Calculated properties

1. Cd3Be2SeTe4 in I-4m2: PET-OMat-S+D3(BJ) (machine-learned potential) bulk elastic modulus 49 GPa
2. CsBiCl14 in P1: r2SCAN+rVV10 volume 33.5 Å³/atom
3. CsNaCdS2 in I-4m2: HSE calculated minimum direct band gap 2.76 eV, calculated E_gap with SO coupling 2.75 eV
4. Na3Ca2PaSe6 in C2/m: r2SCAN+rVV10 hole eff. mass (8° from [101]) 1.7 m₀, effective hole mass parallel to b 2.4 m₀, hole eff. mass (8° from [10−1]) 2.7 m₀
5. BaIrSbO6(10-10) in P312, a half-occupied layer of BaO2 termination above Sb, from the bulk band edges: r²SCAN E_vac − E_VBM 4.77 eV
6. Ge(SeO3)2 in P2_1/c, point defect V_Ge: HSE (+2/+1) level relative to the valence band maximum 0.90 eV, (+2/+1) level's depth below the conduction band minimum 4.93 eV, (+1/0) level relative to the valence band maximum 1.31 eV, (+1/0) level's depth below the conduction band minimum 4.52 eV, (0/-2) level relative to the valence band maximum 2.59 eV, (0/-2) level's depth below the conduction band minimum 3.24 eV
7. 2H-SnS2 in P-3m1, point defect Sn_S, in the growth limit that most favours this defect: r2SCAN+rVV10 with HSE06 band edges (remark: further charges may be stable) formation energy in the -2 charge state with the Fermi level at the valence band maximum 6.86 eV
8. Ba3CrO6 in Cmc2_1: r2SCAN, of the electrons alone, at long wavelengths Δn 0.234, optical index n 1.999
9. Cu2HgSnTe4 in I-42m: GGA-PBEsol volume 29.5 Å³/atom
10. a-GeTeSe (atomic ratio Ge:Te:Se = 23:19:58): r²SCAN (remark: a learned potential made the glass) ε(0) 11.420
11. cubic BAs in F-43m, nearest-neighbor H_i–Be_B pair: HSE complex binding energy for Fermi level at the valence band maximum (energy released on pairing) 1.02 eV, complex binding energy for Fermi level in the middle of the gap (energy released on pairing) 0.74 eV, complex binding energy for Fermi level at the conduction band minimum (energy released on pairing) -0.36 eV, complex binding energy for neutral defects (energy released on pairing) 1.66 eV
12. Ta4Co4Si7 in I4/mmm: r²SCAN principal component of the electric field gradient at the cobalt site -1.10 ×10²¹ V/m², asymmetry parameter η of the Co EFG tensor 0.60, magnitude of the Co quadrupole coupling constant 11.1 MHz, highest Co NQR frequency 2.30 MHz
13. ScPtZn2 in Fm-3m: GGA-PBEsol density of electronic states g(E) within roughly 0.2 eV on either side of the Fermi level 0.345 states/eV per atom, average Fermi velocity 6.611 10⁵ m/s, ħω_p (directional average) 5.270 eV, orientation-averaged ρλ product 12.33 10⁻¹⁶ Ω m²
14. Ti on an InAlP2 (110) substrate: r²SCAN interfacial energy σ -1.36 J/m²
15. Ta2Mn3Sn in P63/mmc: r²SCAN G 93.5 GPa, Young's modulus E 228 GPa, Poisson's ratio 0.22, density ρ 11.3 g cm⁻³, bulk modulus of elasticity 134 GPa, universal anisotropic index 0.09
16. LiYb2OsO6 in P21/c: r²SCAN occupation n_2p per O atom 4.9, occupied O 2p band centre relative to the VBM -3.66 eV
17. C12H10MnN2O6 in C2/c: r2SCAN+rVV10 first-order pressure coefficient of the electronic gap -78.5 meV/GPa, calculated bandgap volume deformation potential α_V 1.59 eV, calculated direct band gap deformation potential ∂E_g,dir/∂ln V 1.59 eV, relative change in magnetic moment per unit volumetric strain, (dM/M)/(dV/V) 0.01, bulk modulus of elasticity 20.3 GPa
18. spinel MgIn2O4: r²SCAN electron density-of-states effective mass 0.28 m₀, CB effective density of states at room temperature 3.7e+18 per cm³, spacing of the two lowest CBs 3.68 eV, effective mass of holes 3.6 m₀, density-of-states mass m_d* for holes 9.1 m₀, effective DOS N_v (T = 300 K) 6.9e+20 per cm³
19. TeS in P2_12_12_1: r2SCAN+rVV10 mean Bader effective charge Q_B of Te 0.58 e, mean Bader effective charge Q_B of S -0.58 e
20. Fe7Ni in Im-3m, neutral Fe vacancy, site 6b at 0 0.5 0.5, Fe-rich: r²SCAN defect formation energy 1.88 eV
21. Ba2CoIr in R3m: r2SCAN+rVV10 occupation n_5p per Ba atom 6.0, barycentre of the filled part of the Ba 5p band referenced to the Fermi energy -14.01 eV, occupation n_3d per Co atom 7.8, barycentre of the filled part of the Co 3d band referenced to the Fermi energy -2.60 eV, occupation n_5d per Ir atom 8.4, barycentre of the filled part of the Ir 5d band referenced to the Fermi energy -2.70 eV
22. TiMoN2 in Amm2: optB86b-vdW density of electronic states g(E) within roughly 0.2 eV on either side of the Fermi level 0.272 states/eV per atom
23. Li4Zn(NH2)6 in C222_1: r²SCAN phonon frequency ω of the mode with the highest Raman intensity 3430 cm-1, percent of the area under the Raman spectrum due to the strongest band 19, differential Raman cross section per unit volume of the strongest line 120 ×10⁻⁹ per cm per sr, total Raman scattering efficiency S 630 ×10⁻⁹ per cm per sr, average electronic dielectric constant 2.70
24. ZrNi4Si2 in P4_2/mnm: r²SCAN product of resistivity and electron mean free path along the least favourable axis 16.0 ×10⁻¹⁶ Ω m²